Simulation summary

formula	space group	method	result
FeNpTiO6	P42nm	r²SCAN+U	electron density of states mass 6.7 m_e; effective density of conduction states at 300 K 4.4e+20 per cm³; distance to the next conduction band of its spin 0.03 eV; hole mass 6.3 m_e; hole density of states mass 12 m_e; effective density of valence states at 300 K 1e+21 per cm³
RbMnRu$_2$O$_8$	P-1	DFT-r2SCAN	electron density of states mass 5.5 m_e; effective density of conduction states at 300 K 3.3e+20 per cm³; distance to the next conduction band of its spin 0.07 eV; hole mass 2.1 m_e; hole density of states mass 6.0 m_e; effective density of valence states at 300 K 3.7e+20 per cm³
Rb$_2$K$_2$HgBi$_2$	R-3m	r²SCAN+rVV10	electron density of states mass 0.22 m_e; effective density of conduction states at 300 K 2.6e+18 per cm³; distance to the next conduction band 1.53 eV; hole mass 2.0 m_e; hole density of states mass 5.2 m_e; effective density of valence states at 300 K 3e+20 per cm³
NaCa2LaO4	P2/m	DFT-r2SCAN	electron density of states mass 0.92 m_e; effective density of conduction states at 300 K 2.2e+19 per cm³; distance to the next conduction band 1.65 eV; hole mass 1.5 m_e; hole density of states mass 3.7 m_e; effective density of valence states at 300 K 1.8e+20 per cm³